First-principles data

Within PET-OMAD-S (machine-learned potential), ordered Mg0.5Cd0.5Se (#122) is found to have a conventional cell volume of 434.0 Å³, a number of atoms in the cell of 16 and a volume per atom of 27.12 Å³.

Within r2SCAN meta-GGA, H2 S1 Sc2 (#164) is found to have a conventional cell volume (5 atoms) of 62.30 Å³.

Pd2 Pt2 Sc2 Zn3 (#8) was studied in DFT (PBEsol), where its conventional cell volume equals 273.9 Å³ and its number of formula units Z equals 2.

tetragonal TlSe (#140) was studied in DFT (PBEsol), where its conventional cell volume (Z = 8) equals 440.2 Å³.

ordered Mg0.4Cd0.6S0.8Se0.2 (#44) was studied in DFT (PBEsol), where its conventional cell volume (20 atoms) equals 387.3 Å³ and its volume per atom equals 19.36 Å³.

Within DFT-LDA, kotulskite (PdTe) is found to have a conventional cell volume of 81.68 Å³ and a number of formula units Z of 2.

Al1 As3 In2 (#156) was studied in r²SCAN+rVV10, where its conventional cell volume (Z = 1) equals 157.4 Å³.

C2 Nb1 V2 (#166) was studied in r2SCAN meta-GGA, where its conventional cell volume (hexagonal axes, Z = 3) equals 166.9 Å³.

Within r2SCAN meta-GGA, Cr5 V6 Zn1 (#71) is found to have a conventional cell volume of 296.6 Å³ and a number of formula units Z of 2.

GaBiS2 (R-3m) was studied in r2SCAN meta-GGA, where its conventional cell volume (hexagonal axes) equals 285.9 Å³ and its number of atoms in the cell equals 12.

Within DFT (PBE), Co1 Ge1 Ni1 Si3 (#160) is found to have a conventional cell volume (hexagonal axes, 18 atoms) of 245.6 Å³.

Po1 Ti1 (#194) was studied in r2SCAN meta-GGA, where its conventional cell volume equals 104.8 Å³ and its number of formula units Z equals 2.